Within r2SCAN, FeSi$_2$ in Fm$\bar{3}$m, #225 is found to have a near-Fermi-level density of states (DOS, window half-width ≈ 0.2 eV) of 0.842 states/eV per atom and a Fermi velocity averaged over the Fermi surface of 4.283 10⁵ m/s.
Within LDA+U, TaTi$_3$O in Pm$\bar{3}$m, #221 is found to have a near-Fermi-level density of states (DOS, window half-width ≈ 0.2 eV) of 0.474 states/eV per atom.